C6H12Cl6N8O2P6 in P-1, No. 2 by r²SCAN+rVV10 => mean Bader atomic volume of carbon 8.1 Å³, mean Bader atomic volume of hydrogen 6.3 Å³, mean Bader atomic volume of phosphorus 3.9 Å³, mean Bader atomic volume of oxygen 14.5 Å³, mean Bader atomic volume of nitrogen 17.3 Å³, mean Bader atomic volume of chlorine 31.0 Å³
La3Cu2Zn9 intermetallic in Immm, No. 71 by r2SCAN => mean Bader atomic volume of lanthanum 22.3 Å³, mean Bader atomic volume of copper 16.7 Å³, mean Bader atomic volume of zinc 18.0 Å³
La8RuIrPt2 in P2/m by r2SCAN => mean Bader atomic volume of lanthanum 30.0 Å³, mean Bader atomic volume of ruthenium 36.6 Å³, mean Bader atomic volume of iridium 39.3 Å³, mean Bader atomic volume of platinum 40.7 Å³
BaPtBi2 intermetallic in Cmmm, No. 65 by r²SCAN+rVV10 => mean Bader atomic volume of barium 27.9 Å³, mean Bader atomic volume of platinum 28.1 Å³, mean Bader atomic volume of bismuth 33.3 Å³
Cu3NbP4O16 in Pm, No. 6 by r2SCAN => mean Bader atomic volume of copper 9.2 Å³, mean Bader atomic volume of niobium 9.3 Å³, mean Bader atomic volume of phosphorus 2.8 Å³, mean Bader atomic volume of oxygen 14.5 Å³
ScLiAs2O7 in C2, No. 5 by r2SCAN => mean Bader atomic volume of lithium 3.7 Å³, mean Bader atomic volume of scandium 8.3 Å³, mean Bader atomic volume of arsenic 7.4 Å³, mean Bader atomic volume of oxygen 15.7 Å³
ordered TiI0.5Br1.5 in Pmn2_1, No. 31 by r²SCAN+U+rVV10 => mean Bader atomic volume of titanium 12.9 Å³, mean Bader atomic volume of iodine 42.7 Å³, mean Bader atomic volume of bromine 35.7 Å³
cesium thallium telluride Cs3Tl2Te4 in C2/c, No. 15 by r²SCAN+rVV10 => mean Bader atomic volume of cesium 41.9 Å³, mean Bader atomic volume of thallium 30.3 Å³, mean Bader atomic volume of tellurium 55.2 Å³
monoclinic Mo2HfO8 in C2/c, No. 15 by r2SCAN => mean Bader atomic volume of hafnium 9.5 Å³, mean Bader atomic volume of molybdenum 9.6 Å³, mean Bader atomic volume of oxygen 14.1 Å³
Pd4BiAs in C2/c by r2SCAN => mean Bader atomic volume of palladium 17.0 Å³, mean Bader atomic volume of bismuth 21.8 Å³, mean Bader atomic volume of arsenic 15.7 Å³
SrMg5Al2 intermetallic in Immm, No. 71 by r2SCAN => mean Bader atomic volume of strontium 23.0 Å³, mean Bader atomic volume of magnesium 13.0 Å³, mean Bader atomic volume of aluminum 56.7 Å³
cubic K2SiF6 in Fm-3m, No. 225 by r2SCAN => mean Bader atomic volume of potassium 18.6 Å³, mean Bader atomic volume of silicon 2.3 Å³, mean Bader atomic volume of fluorine 14.8 Å³
zirconium nickel palladium arsenide Zr3Ni3PdAs4 in Pm, No. 6 by r2SCAN => mean Bader atomic volume of zirconium 13.8 Å³, mean Bader atomic volume of nickel 13.4 Å³, mean Bader atomic volume of palladium 17.4 Å³, mean Bader atomic volume of arsenic 21.0 Å³
rubidium copper chloride Rb2Cu2Cl5 in Ima2, No. 46 by r²SCAN+U+rVV10 => mean Bader atomic volume of rubidium 26.1 Å³, mean Bader atomic volume of copper 13.9 Å³, mean Bader atomic volume of chlorine 30.0 Å³
Sr2PtIn2 intermetallic in C2/m, No. 12 by r2SCAN => mean Bader atomic volume of strontium 21.6 Å³, mean Bader atomic volume of platinum 33.1 Å³, mean Bader atomic volume of indium 35.3 Å³
CmIO5 in C2/c by r2SCAN => average QTAIM atomic volume of Cm 17.0 Å³, mean Bader atomic volume of iodine 8.7 Å³, mean Bader atomic volume of oxygen 15.3 Å³